Computed values

compound & symmetry & functional & total magnetic moment [μB per formula unit] \\
\hline
Sc2NbNi2C5 & I4/mmm & r²SCAN & 0.00 \\
AgMnO$_{2}$ & C2/m, #12 & r2SCAN+U & 0.00 \\
ZnCo$_{2}$N$_{2}$ & C2/m, #12 & r²SCAN & 0.00 \\
LuY$_{4}$In$_{3}$ & Cmcm, #63 & r²SCAN & 0.00 \\
TiIrGa & F-43m & r²SCAN & 1.28 \\
LiAlNb2Se4Cl3 & R3 & optB86b-vdW & 0.00 \\
SrBi2O4 & C2/m & r²SCAN & 0.00 \\
LaRhH$_{3}$ & Pm$\bar{3}$m, #221 & r²SCAN & 0.00 \\